Computed values

Calculations on the (110) surface of monoclinic CdSnSbP [No. 9] with r2SCAN+rVV10 (remark: may be polar) yield a surface energy of 0.65 J/m2.

Calculations on the (101) surface of tetragonal LaAgSb2 [No. 129] with DFT (r2SCAN) yield a surface energy of 0.82 J/m2.

Calculations on the (100) surface of monoclinic PbLaSe3 [No. 14] with r2SCAN+rVV10 yield a surface energy of 0.19 J/m2.

Calculations on the (11-2) surface of monoclinic ScZr5N4 [No. 12] with DFT (r2SCAN) yield a surface energy of 1.56 J/m2.